First-principles data

r2SCAN meta-GGA predicts that CH3LiO3 (space group Pna21) has a powder d of 0.55 pm/V, a largest d with pump and harmonic polarised alike of 0.96 pm/V and a Miller ratio of 0.333 pm/V.

r2SCAN+rVV10 gives the Au (001)–HfO2 (−111) (baddeleyite type) interface a spacing of 1.94 Å.

r2SCAN meta-GGA gives Ca2Pt7AlAs3 (space group I-4m2) an elastic constant (C11) of 202 GPa, an elastic constant (C12) of 106 GPa, an elastic constant (C13) of 122 GPa, an elastic constant (C33) of 215 GPa, an elastic constant (C44) of 51.3 GPa and an elastic constant (C66) of 34.2 GPa.

r2SCAN meta-GGA predicts that tetragonal Ag2MgF4 (space group #139) has a hole mass (in the ab plane) of 5.0 m_e and a hole mass (along c) of 28 m_e.

r2SCAN+U gives tetragonal Sr2GeVO6 (space group #139) a bulk modulus of 185 GPa.

r2SCAN meta-GGA gives orthorhombic ScMg2Cu (space group #63) a field gradient Vzz (Sc) of 2.62 ×10²¹ V/m², a field gradient's asymmetry (Sc) of 0.76, a quadrupole coupling size (Sc) of 13.9 MHz, a highest NQR line (Sc) of 2.80 MHz, a field gradient Vzz (Mg) of -0.86 ×10²¹ V/m² and a field gradient's asymmetry (Mg) of 0.29.

r2SCAN meta-GGA predicts that amorphous Sn71Hf29 oxide (remark: a learned potential made the glass) has a static dielectric constant of 16.045.

r2SCAN+U predicts that Zn2FeTaO6 (space group P21/m) has a largest spin moment within a sphere of 4.02 μB and a best other order less best altermagnet of -8.7 meV per magnetic atom.